According to r2SCAN+rVV10, NaAuTe [P63/mmc] has a principal component of the electric field gradient at the sodium site of 0.14 ×10²¹ V/m², a sodium electric field gradient (EFG) asymmetry parameter of 0.00, a Na quadrupolar coupling constant C$_Q$ (absolute value) of 0.357 MHz, a maximum sodium nuclear quadrupole resonance (NQR) frequency of 0.178 MHz, a principal component of the electric field gradient at the tellurium site of -41.4 ×10²¹ V/m² and a tellurium electric field gradient (EFG) asymmetry parameter of 0.00. At the r2SCAN+rVV10 level, ErCsS$_2$ [P6$_3$/mmc] shows a principal component of the electric field gradient at the cesium site of -19.1 ×10²¹ V/m², a cesium electric field gradient (EFG) asymmetry parameter of 0.00, a Cs quadrupolar coupling constant C$_Q$ (absolute value) of 1.58 MHz and a maximum cesium nuclear quadrupole resonance (NQR) frequency of 0.339 MHz. According to r2SCAN+rVV10, C$_4$H$_4$F$_3$LiO$_6$S [P2$_1$/c] has a principal component of the electric field gradient at the lithium site of -0.075 ×10²¹ V/m², a lithium electric field gradient (EFG) asymmetry parameter of 0.43, a Li quadrupolar coupling constant C$_Q$ (absolute value) of 0.072 MHz, a maximum lithium nuclear quadrupole resonance (NQR) frequency of 0.037 MHz, a principal component of the electric field gradient at the sulfur site of 0.84 ×10²¹ V/m² and a sulfur electric field gradient (EFG) asymmetry parameter of 0.25. At the r2SCAN level, Ga$_3$MnSc$_4$ [R$\bar{3}$m] shows a principal component of the electric field gradient at the manganese site of -2.47 ×10²¹ V/m², a manganese electric field gradient (EFG) asymmetry parameter of 0.00, a Mn quadrupolar coupling constant C$_Q$ (absolute value) of 19.7 MHz and a maximum manganese nuclear quadrupole resonance (NQR) frequency of 5.92 MHz. At the r2SCAN+rVV10 level, C$_{16}$H$_{20}$S$_2$ [C222$_1$] shows a principal component of the electric field gradient at the sulfur site of -26.8 ×10²¹ V/m², a sulfur electric field gradient (EFG) asymmetry parameter of 0.71, a S quadrupolar coupling constant C$_Q$ (absolute value) of 45.1 MHz and a maximum sulfur nuclear quadrupole resonance (NQR) frequency of 24.3 MHz. According to r2SCAN, GaIrV$_6$ [Pm$\bar{3}$] has a principal component of the electric field gradient at the vanadium site of -3.00 ×10²¹ V/m², a vanadium electric field gradient (EFG) asymmetry parameter of 0.06, a V quadrupolar coupling constant C$_Q$ (absolute value) of 3.77 MHz, a maximum vanadium nuclear quadrupole resonance (NQR) frequency of 0.808 MHz, a principal component of the electric field gradient at the iridium site of 0.00 ×10²¹ V/m² and a principal component of the electric field gradient at the gallium site of 0.00 ×10²¹ V/m². According to r2SCAN+rVV10, Rb2NbTe2S [P-1] has a principal component of the electric field gradient at the niobium site of 10.4 ×10²¹ V/m², a niobium electric field gradient (EFG) asymmetry parameter of 0.83, a Nb quadrupolar coupling constant C$_Q$ (absolute value) of 80.8 MHz, a maximum niobium nuclear quadrupole resonance (NQR) frequency of 12.7 MHz, a principal component of the electric field gradient at the sulfur site of -2.31 ×10²¹ V/m² and a sulfur electric field gradient (EFG) asymmetry parameter of 0.96. At the r2SCAN level, Rh2CuZn3 [P4/mmm] shows a principal component of the electric field gradient at the rhodium site of 0.45 ×10²¹ V/m², a rhodium electric field gradient (EFG) asymmetry parameter of 0.00, a principal component of the electric field gradient at the copper site of -4.53 ×10²¹ V/m², a copper electric field gradient (EFG) asymmetry parameter of 0.00, a Cu quadrupolar coupling constant C$_Q$ (absolute value) of 24.1 MHz and a maximum copper nuclear quadrupole resonance (NQR) frequency of 12.1 MHz. According to r2SCAN, K2Pt(CN)4I2 [P21/c] has a principal component of the electric field gradient at the potassium site of 1.26 ×10²¹ V/m², a potassium electric field gradient (EFG) asymmetry parameter of 0.87, a K quadrupolar coupling constant C$_Q$ (absolute value) of 1.84 MHz, a maximum potassium nuclear quadrupole resonance (NQR) frequency of 1.03 MHz, a principal component of the electric field gradient at the iodine site of 102 ×10²¹ V/m² and an iodine electric field gradient (EFG) asymmetry parameter of 0.11. At the r2SCAN level, NiVZr$_2$ [P4/mmm] shows a principal component of the electric field gradient at the zirconium site of 2.40 ×10²¹ V/m², a zirconium electric field gradient (EFG) asymmetry parameter of 0.00, a Zr quadrupolar coupling constant C$_Q$ (absolute value) of 10.2 MHz, a maximum zirconium nuclear quadrupole resonance (NQR) frequency of 3.07 MHz, a principal component of the electric field gradient at the vanadium site of 3.18 ×10²¹ V/m² and a vanadium electric field gradient (EFG) asymmetry parameter of 0.00. At the r2SCAN level, AlRuW [Cmcm] shows a principal component of the electric field gradient at the tungsten site of 11.4 ×10²¹ V/m², a tungsten electric field gradient (EFG) asymmetry parameter of 0.47, a principal component of the electric field gradient at the ruthenium site of 3.86 ×10²¹ V/m², a ruthenium electric field gradient (EFG) asymmetry parameter of 0.55, a Ru quadrupolar coupling constant C$_Q$ (absolute value) of 43.0 MHz and a maximum ruthenium nuclear quadrupole resonance (NQR) frequency of 12.2 MHz. According to r2SCAN, Ni2GeP [Pbcm] has a principal component of the electric field gradient at the germanium site of -4.72 ×10²¹ V/m², a germanium electric field gradient (EFG) asymmetry parameter of 0.99, a Ge quadrupolar coupling constant C$_Q$ (absolute value) of 22.4 MHz, a maximum germanium nuclear quadrupole resonance (NQR) frequency of 3.41 MHz, a principal component of the electric field gradient at the phosphorus site of -1.24 ×10²¹ V/m² and a phosphorus electric field gradient (EFG) asymmetry parameter of 0.46.